Calculated properties

compound & symmetry & case & functional & remark & result \\
\hline
interface of InAlP (In fraction 0.3125) with ZnSe on a (110) GaAs substrate & - & - & HSE06 + SOC & this method failed a lab check: barrier for electrons & conduction band lineup (ZnSe measured from In0.3125Al0.6875P) -0.057 eV \\
tetragonal VFe2Ni3 & P4/mmm, tetragonal & +0.8% biaxial strain in the (001) plane & DFT-r2SCAN & - & calculated band-gap energy 0.00 eV \\
Al0.9375Ga0.0625As0.5P0.5/Al0.4375Ga0.5625As0.125P0.875 on GaP(001) & - & - & HSE06 + SOC & - & conduction band lineup (Al0.4375Ga0.5625As0.125P0.875 measured from Al0.9375Ga0.0625As0.5P0.5) 0.254 eV; valence band lineup (Al0.9375Ga0.0625As0.5P0.5 measured from Al0.4375Ga0.5625As0.125P0.875) -0.0112 eV; calculated band gap of Al0.9375Ga0.0625As0.5P0.5 1.85 eV; calculated band gap of Al0.4375Ga0.5625As0.125P0.875 2.09 eV \\
Sr2LaNbO6 & C2/m & - & DFT-r2SCAN & - & C11 226 GPa; C12 62.2 GPa; C13 103 GPa; C22 202 GPa; C23 112 GPa; C33 221 GPa \\
SrNiCo2F8 & P2/m & - & DFT-HSE06 & - & maximum magnitude of the atomic-sphere moment μ(Co) 2.64 Bohr magnetons; maximum magnitude of the atomic-sphere moment μ(Ni) 1.76 Bohr magnetons \\
orthorhombic Ti2TaVN6 & P2221, orthorhombic & - & DFT-r2SCAN & - & total magnetic moment per atom 0.00 μB per atom \\
hexagonal Sc3Ru3GeP2 & P-62m, hexagonal & - & DFT-r2SCAN & - & Ru–Ge nearest-neighbor distance 2.48 Å; Ru–P nearest-neighbor distance 2.51 Å; Sc–P nearest-neighbor distance 2.70 Å \\
NaScNp2O8 & Cmmm & - & r²SCAN+U & - & energy above the ground-state hull 45 meV atom⁻¹; theoretical density 6.96 g/cm³ \\
P6/mmm AlB2(10-11) on Fm-3m SrCl2(111) & - & - & r²SCAN+rVV10 with HSE06 band edges & this method failed a lab check: a barrier's change between two metals on one substrate & barrier height ΦBn 2.63 eV; barrier height ΦBp 4.01 eV \\
tetragonal V4WFe5 & P4/mmm, tetragonal & - & DFT-r2SCAN & - & unscreened free-electron (Drude) plasma energy 4.21 eV; minimum unscreened plasma energy over polarizations 3.28 eV; lowest plasmon energy 16.38 eV; total solar absorptance of an opaque surface 41 %; visible light transmittance of a 10 nm film 25 %; hyperbolic bandwidth 0.00 eV \\
BaAl2S4 & I422 & - & DFT-r2SCAN & - & lowest zone-center optical phonon frequency (negative if imaginary) 46.17 cm⁻¹ \\
hexagonal KZnP & P63/mmc, hexagonal & - & r²SCAN+rVV10 & - & calculated minimum direct band gap 1.37 eV \\
tetragonal Ba2NiSbN & P4/mmm, tetragonal & Sb-121 Moessbauer spectrometry & r²SCAN+rVV10 & - & δIS (Sb, rel. to InSb) 0.15 mm/s; Sb quadrupole coupling constant -17.10 mm/s; Vzz(Sb) 39.0 ×10²¹ V/m²; asymmetry parameter of the electric field gradient at Sb 0.00 \\
rhombohedral CdInPSe & R3m, rhombohedral & at 600 K & r²SCAN+rVV10 & - & cubic-to-harmonic force ratio in percent at classical thermal displacements 29; percent of heat-carrying phonon scattering due to four-phonon processes 35; percentage of κ_lat carried by phonon coherences 2 \\
orthorhombic TeO2 & Fdd2, orthorhombic & point defect Al_Te & DFT-HSE06 & - & E(−3/−1) - E_VBM 3.50 eV; E_CBM - E(−3/−1) 0.90 eV \\
monoclinic AgAuSe4 & P2/c, monoclinic & - & DFT-r2SCAN & - & root-mean-square displacement of Ag along one axis at 298 K 0.155 Å; root-mean-square displacement of Au along one axis at 298 K 0.105 Å; root-mean-square displacement of Se along one axis at 298 K 0.114 Å \\